tetragonal SrMg$_{2}$Sn$_{2}$ (I4/mmm) was studied in TASK, where its density of states within about 0.4 eV of the Fermi energy equals 0.225 states/eV per atom.
Within MS-B86bl, monoclinic Sn$_{4}$Se$_{4}$S (Cm) is found to have a density of states within about 0.4 eV of the Fermi energy of 0.423 states/eV per atom.
Within TM, a zinc atom occupying a magnesium lattice site (site 5 of 5) in monoclinic Mg$_{5}$In (C2) (1 in 50) is found to have a density of states within about 0.4 eV of the Fermi energy of 0.409 states/eV per atom.
Within WC, Y2PdPtAu2Ag2 (C222) is found to have a density of states within about 0.4 eV of the Fermi energy of 0.385 states/eV per atom.
A bismuth atom occupying a titanium lattice site in trigonal Ti$_{6}$N$_{2}$O (P$\bar{3}$1m) (16.7% Bi) was studied in SG4, where its density of states within about 0.4 eV of the Fermi energy equals 0.538 states/eV per atom.
A neutral Ta-on-Al antisite (site 3 of 6) in TaNb3Al12 (P2/m) (32-atom cell) was studied in hybrid DFT (HSE06), where its density of states within about 0.4 eV of the Fermi energy equals 0.206 states/eV per atom.
Within DFT (PBEsol), monoclinic SnPbSi$_{2}$CGe$_{3}$ (Cm) is found to have a density of states within about 0.4 eV of the Fermi energy of 0.162 states/eV per atom, a highest Gamma-point phonon wavenumber of the calculated cell of 664.2 cm^-1 and an energy of mixing ΔE$_{mix}$ (reference states: Sn$_{2}$Si$_{2}$CGe$_{3}$ and Pb$_{2}$Si$_{2}$CGe$_{3}$, both in space group Cm) of 16.05 meV atom⁻¹.
Within DFT (r2SCAN), Ca3Pt2Ga4 (C2/m) is found to have a density of states within about 0.4 eV of the Fermi energy of 0.464 states/eV per atom.
Within optB88-vdW, tetragonal BaYAu$_{2}$ (P4/mmm) is found to have a density of states within about 0.4 eV of the Fermi energy of 0.739 states/eV per atom.
A neutral missing ruthenium atom in cubic RuPd$_{7}$ (Fm$\bar{3}$m) (32-atom cell) was studied in DFT (PBEsol), where its density of states within about 0.4 eV of the Fermi energy equals 1.616 states/eV per atom.
trigonal ordered Hf$_{0.5}$Ti$_{0.5}$As$_{0.5}$P$_{0.5}$ (P$\bar{3}$m1) was studied in DFT (PBEsol), where its density of states within about 0.4 eV of the Fermi energy equals 0.321 states/eV per atom.
Within DFT (r2SCAN), tetragonal MgLaYAl (P4/nmm) is found to have a density of states within about 0.4 eV of the Fermi energy of 0.719 states/eV per atom and an energy relative to the F$\bar{4}$3m ordering of 18.51 meV atom⁻¹.